We ran r2SCAN+rVV10 on monoclinic CuAsO4 (C2/m) and found that its vibrational free energy (50 K) is 81 meV/atom, its vibrational free energy (100 K) is 80 meV/atom, its vibrational free energy (200 K) is 73 meV/atom, its vibrational free energy (298 K) is 61 meV/atom, its vibrational free energy (600 K) is -11 meV/atom and its vibrational free energy (1000 K) is -159 meV/atom.
We ran r2SCAN+rVV10 on triclinic Be2(BO3)(OH)·H2O (P1) and found that its vibrational free energy (50 K) is 168 meV/atom, its vibrational free energy (100 K) is 168 meV/atom, its vibrational free energy (200 K) is 164 meV/atom, its vibrational free energy (298 K) is 157 meV/atom, its vibrational free energy (600 K) is 112 meV/atom and its vibrational free energy (1000 K) is 11 meV/atom.
We ran r2SCAN+rVV10 on monoclinic BaSrSiS4 (P2_1/m) and found that its vibrational free energy (50 K) is 39 meV/atom, its vibrational free energy (100 K) is 35 meV/atom, its vibrational free energy (200 K) is 16 meV/atom, its vibrational free energy (298 K) is -12 meV/atom, its vibrational free energy (600 K) is -141 meV/atom and its vibrational free energy (1000 K) is -369 meV/atom.
We ran r2SCAN+U on tetragonal Ti4O5 (I4/m) and found that its vibrational free energy (50 K) is 67 meV/atom, its vibrational free energy (100 K) is 66 meV/atom, its vibrational free energy (200 K) is 60 meV/atom, its vibrational free energy (298 K) is 47 meV/atom, its vibrational free energy (600 K) is -30 meV/atom and its vibrational free energy (1000 K) is -188 meV/atom.
We ran r2SCAN+U on rhombohedral Sr3FeScO6 (R-3c) and found that its vibrational free energy (50 K) is 54 meV/atom, its vibrational free energy (100 K) is 52 meV/atom, its vibrational free energy (200 K) is 42 meV/atom, its vibrational free energy (298 K) is 23 meV/atom, its vibrational free energy (600 K) is -74 meV/atom and its vibrational free energy (1000 K) is -259 meV/atom.
When SbSiSe3 (R-3) is calculated with r2SCAN+rVV10, the vibrational free energy (50 K) is 30 meV/atom, the vibrational free energy (100 K) is 25 meV/atom, the vibrational free energy (200 K) is 1 meV/atom, the vibrational free energy (298 K) is -32 meV/atom, the vibrational free energy (600 K) is -179 meV/atom and the vibrational free energy (1000 K) is -432 meV/atom.
We ran r2SCAN on tetragonal SrHCl (P4/nmm) and found that its vibrational free energy (50 K) is 71 meV/atom, its vibrational free energy (100 K) is 68 meV/atom, its vibrational free energy (200 K) is 53 meV/atom, its vibrational free energy (298 K) is 30 meV/atom, its vibrational free energy (600 K) is -75 meV/atom and its vibrational free energy (1000 K) is -268 meV/atom.
We ran r2SCAN on BaAsF5 (P-1) and found that its vibrational free energy (50 K) is 43 meV/atom, its vibrational free energy (100 K) is 39 meV/atom, its vibrational free energy (200 K) is 22 meV/atom, its vibrational free energy (298 K) is -4 meV/atom, its vibrational free energy (600 K) is -126 meV/atom and its vibrational free energy (1000 K) is -345 meV/atom.
We ran r2SCAN+rVV10 on monoclinic Ni(C2H8N2)(C2O4) (C2/m) and found that its vibrational free energy (50 K) is 208 meV/atom, its vibrational free energy (100 K) is 207 meV/atom, its vibrational free energy (200 K) is 202 meV/atom, its vibrational free energy (298 K) is 193 meV/atom, its vibrational free energy (600 K) is 145 meV/atom and its vibrational free energy (1000 K) is 45 meV/atom.
We ran r2SCAN on orthorhombic CuPtGaO4 (Imma) and found that its vibrational free energy (50 K) is 65 meV/atom, its vibrational free energy (100 K) is 63 meV/atom, its vibrational free energy (200 K) is 54 meV/atom, its vibrational free energy (298 K) is 37 meV/atom, its vibrational free energy (600 K) is -51 meV/atom and its vibrational free energy (1000 K) is -223 meV/atom.
We ran r2SCAN on Al4As2O9 (Pbam) and found that its vibrational free energy (50 K) is 84 meV/atom, its vibrational free energy (100 K) is 84 meV/atom, its vibrational free energy (200 K) is 78 meV/atom, its vibrational free energy (298 K) is 67 meV/atom, its vibrational free energy (600 K) is -1 meV/atom and its vibrational free energy (1000 K) is -143 meV/atom.
When rhombohedral K2Sn(NH2)6 (R-3) is calculated with r2SCAN, the vibrational free energy (50 K) is 200 meV/atom, the vibrational free energy (100 K) is 198 meV/atom, the vibrational free energy (200 K) is 190 meV/atom, the vibrational free energy (298 K) is 177 meV/atom, the vibrational free energy (600 K) is 112 meV/atom and the vibrational free energy (1000 K) is -16 meV/atom.
We ran r2SCAN+U on monoclinic SrCoP2O7 (P2_1/c) and found that its vibrational free energy (50 K) is 88 meV/atom, its vibrational free energy (100 K) is 87 meV/atom, its vibrational free energy (200 K) is 78 meV/atom, its vibrational free energy (298 K) is 63 meV/atom, its vibrational free energy (600 K) is -15 meV/atom and its vibrational free energy (1000 K) is -169 meV/atom.
When orthorhombic YCrGeO5 (Pbam) is calculated with r2SCAN+U, the vibrational free energy (50 K) is 74 meV/atom, the vibrational free energy (100 K) is 74 meV/atom, the vibrational free energy (200 K) is 67 meV/atom, the vibrational free energy (298 K) is 53 meV/atom, the vibrational free energy (600 K) is -22 meV/atom and the vibrational free energy (1000 K) is -177 meV/atom.
We ran r2SCAN+U on rhombohedral Ni2HfGeO6 (R3) and found that its vibrational free energy (50 K) is 69 meV/atom, its vibrational free energy (100 K) is 68 meV/atom, its vibrational free energy (200 K) is 61 meV/atom, its vibrational free energy (298 K) is 46 meV/atom, its vibrational free energy (600 K) is -34 meV/atom and its vibrational free energy (1000 K) is -195 meV/atom.
We ran r2SCAN on hexagonal MgIn2P2 (P6_3/mmc) and found that its vibrational free energy (50 K) is 31 meV/atom, its vibrational free energy (100 K) is 27 meV/atom, its vibrational free energy (200 K) is 7 meV/atom, its vibrational free energy (298 K) is -23 meV/atom, its vibrational free energy (600 K) is -159 meV/atom and its vibrational free energy (1000 K) is -398 meV/atom.
We ran r2SCAN+U on rhombohedral NiSi(BO3)2 (R-3) and found that its vibrational free energy (50 K) is 113 meV/atom, its vibrational free energy (100 K) is 113 meV/atom, its vibrational free energy (200 K) is 110 meV/atom, its vibrational free energy (298 K) is 102 meV/atom, its vibrational free energy (600 K) is 50 meV/atom and its vibrational free energy (1000 K) is -67 meV/atom.
When orthorhombic GaVO4 (Cmcm) is calculated with r2SCAN, the vibrational free energy (50 K) is 78 meV/atom, the vibrational free energy (100 K) is 77 meV/atom, the vibrational free energy (200 K) is 70 meV/atom, the vibrational free energy (298 K) is 56 meV/atom, the vibrational free energy (600 K) is -20 meV/atom and the vibrational free energy (1000 K) is -175 meV/atom.
We ran r2SCAN on monoclinic La2SiO5 (C2/c) and found that its vibrational free energy (50 K) is 68 meV/atom, its vibrational free energy (100 K) is 66 meV/atom, its vibrational free energy (200 K) is 55 meV/atom, its vibrational free energy (298 K) is 36 meV/atom, its vibrational free energy (600 K) is -58 meV/atom and its vibrational free energy (1000 K) is -237 meV/atom.
We ran r2SCAN on cubic Ho3Au3Sb4 (I-43d) and found that its vibrational free energy (50 K) is 18 meV/atom, its vibrational free energy (100 K) is 10 meV/atom, its vibrational free energy (200 K) is -19 meV/atom, its vibrational free energy (298 K) is -61 meV/atom, its vibrational free energy (600 K) is -232 meV/atom and its vibrational free energy (1000 K) is -519 meV/atom.
When K2SiAs2 (Ibam) is calculated with r2SCAN+rVV10, the vibrational free energy (50 K) is 30 meV/atom, the vibrational free energy (100 K) is 25 meV/atom, the vibrational free energy (200 K) is 2 meV/atom, the vibrational free energy (298 K) is -31 meV/atom, the vibrational free energy (600 K) is -174 meV/atom and the vibrational free energy (1000 K) is -424 meV/atom.
We ran r2SCAN on cubic Hg3OCl4 (P2_13) and found that its vibrational free energy (50 K) is 27 meV/atom, its vibrational free energy (100 K) is 19 meV/atom, its vibrational free energy (200 K) is -10 meV/atom, its vibrational free energy (298 K) is -49 meV/atom, its vibrational free energy (600 K) is -213 meV/atom and its vibrational free energy (1000 K) is -489 meV/atom.
When monoclinic Mg3SeS2 (Cc) is calculated with r2SCAN, the vibrational free energy (50 K) is 42 meV/atom, the vibrational free energy (100 K) is 40 meV/atom, the vibrational free energy (200 K) is 25 meV/atom, the vibrational free energy (298 K) is 2 meV/atom, the vibrational free energy (600 K) is -112 meV/atom and the vibrational free energy (1000 K) is -321 meV/atom.
We ran r2SCAN on hexagonal Zr9Mo4Fe (P6_3/mmc) and found that its vibrational free energy (50 K) is 27 meV/atom, its vibrational free energy (100 K) is 23 meV/atom, its vibrational free energy (200 K) is 3 meV/atom, its vibrational free energy (298 K) is -28 meV/atom, its vibrational free energy (600 K) is -168 meV/atom and its vibrational free energy (1000 K) is -413 meV/atom.
When triclinic LiCrMo2O8 (P-1) is calculated with r2SCAN+U, the vibrational free energy (50 K) is 74 meV/atom, the vibrational free energy (100 K) is 73 meV/atom, the vibrational free energy (200 K) is 63 meV/atom, the vibrational free energy (298 K) is 47 meV/atom, the vibrational free energy (600 K) is -38 meV/atom and the vibrational free energy (1000 K) is -204 meV/atom.
We ran r2SCAN+U on tetragonal CrMoSiO6 (P4_2nm) and found that its vibrational free energy (50 K) is 87 meV/atom, its vibrational free energy (100 K) is 86 meV/atom, its vibrational free energy (200 K) is 82 meV/atom, its vibrational free energy (298 K) is 72 meV/atom, its vibrational free energy (600 K) is 10 meV/atom and its vibrational free energy (1000 K) is -125 meV/atom.
We ran r2SCAN+U on rhombohedral BiMg2FeO6 (R3) and found that its vibrational free energy (50 K) is 67 meV/atom, its vibrational free energy (100 K) is 66 meV/atom, its vibrational free energy (200 K) is 59 meV/atom, its vibrational free energy (298 K) is 45 meV/atom, its vibrational free energy (600 K) is -34 meV/atom and its vibrational free energy (1000 K) is -195 meV/atom.